Computed values

Crystal  Symmetry  System  Method  Remark  Result
MgV₆O₁₅ (magnesium vanadium oxide)  Cm  (100) slab, O termination above O, V and O  r²SCAN  -  mean E_surf 0.63 J/m²; mean direction-averaged surface stress (tensile positive) 1.7 N/m
Sr3Nb2O7  I4/mmm  -  r²SCAN  -  λ_dip (reflectance) 490 nm; R at the reflectance dip 2 %
U₂Cr₂C₃ (uranium chromium carbide)  C2/m  -  PBEsol  -  rigidity modulus 160 GPa; elastic modulus (E) 394 GPa
Zr₅AlPb₂ intermetallic  I4/mcm  neutral vacancy on the Zr sublattice (V(Zr)), Wyckoff position 4b (0, 0.5, 0.25), in the Zr-rich limit  r²SCAN  -  formation enthalpy 1.71 eV
BaAg₉In₂ intermetallic  R3̄m  -  r²SCAN  -  Ba 5p electron count per atom (filled states) 6.0; occupied Ba 5p band centre relative to EF -13.98 eV; Ag 4d electron count per atom (filled states) 9.9; occupied Ag 4d band centre relative to EF -4.91 eV; In 5s electron count per atom (filled states) 1.5; occupied In 5s band centre relative to EF -4.89 eV
BaMgZnSi₂ (barium magnesium zinc silicide)  I4̄m2  -  r²SCAN  -  main component Vzz of the EFG tensor at Ba 7.76 ×10²¹ V/m²; Ba-site field-gradient asymmetry parameter 0.00; Ba quadrupolar coupling magnitude 44.3 MHz; Ba NQR frequency ν_NQR (highest line) 22.1 MHz; main component Vzz of the EFG tensor at Mg -0.59 ×10²¹ V/m²; Mg-site field-gradient asymmetry parameter 0.00
Sm4HoN5  I4  -  r²SCAN shifted to the HSE06 gap  -  refractive index n (λ → ∞) 3.33; ion-clamped dielectric constant 11.1; RI at 589 nm 2.82; optical anisotropy Δn in the long-wavelength limit 0.145; birefringence at a wavelength of 589 nm 0.042; optical absorption edge at 1 μm⁻¹ (direct transitions only) 0.97 eV
La₇Os₄C₉ (lanthanum osmium carbide)  C2/m  -  r²SCAN  -  5d-projected local density of states at the Fermi level per eV per lanthanum atom 0.44; 4f-projected local density of states at the Fermi level per eV per lanthanum atom 0.064; 5d-projected local density of states at the Fermi level per eV per osmium atom 0.33; 2p-projected local density of states at the Fermi level per eV per carbon atom 0.095
NbPd3 on 4H-SiC(0001)  -  -  r²SCAN with HSE06 band edges  this method failed its lab check  electron injection barrier 1.82 eV; hole injection barrier 1.31 eV
Cs2CoBr2F2  C2/m  -  r²SCAN+U+rVV10  -  distance to the convex hull 72 meV atom⁻¹; density 4.61 g/cm3
V6CrGe  Pm-3  -  r²SCAN  -  rigidity modulus 101 GPa; elastic modulus (E) 255 GPa; Poisson coefficient 0.26; density 6.78 g/cm3; K 179 GPa; universal anisotropic index 0.05
Sr₃TaP₃O  Pnma  evaluated at temperature T = 300 K  r²SCAN+rVV10  -  frequency at which the normalised accumulated lattice thermal conductivity reaches 50% 39 cm⁻¹; frequency at which the normalised accumulated lattice thermal conductivity reaches 90% 77 cm⁻¹
PdAuIn₂ intermetallic  P3̄m1  -  r²SCAN  -  resistivity–mean free path product along the worst axis 16.6 ×10⁻¹⁶ Ω m²
Ca₃Ga₅ intermetallic  Cmcm  -  r²SCAN  -  compression modulus 53 GPa
Fd-3m Si(100) on Pnma Sb2S3(100)  -  -  r²SCAN+rVV10  -  work of separation 1.82 J/m²; shortest interfacial contact distance 2.23 angstrom; interface dipole 0.53 eV
SrMg₄Sc intermetallic  F4̄3m  -  WC  -  lowest optical phonon frequency at Γ (imaginary shown as negative) 112.0 cm⁻¹